Compound, Space group, Theory, Result
Y2CoPt3Ga4, #115, DFT-r2SCAN, Y 4d PDOS at E_F (states/eV/Y atom) 0.75; Co 3d PDOS at E_F (states/eV/Co atom) 0.83; Pt 5d PDOS at E_F (states/eV/Pt atom) 0.28; Ga 4s PDOS at E_F (states/eV/Ga atom) 0.048; Ga 4p PDOS at E_F (states/eV/Ga atom) 0.50
KAsF6, #166, r2SCAN shifted to the HSE06 gap, "n_o(589 nm) 1.41; n (E ∥ c, λ = 589 nm) 1.42"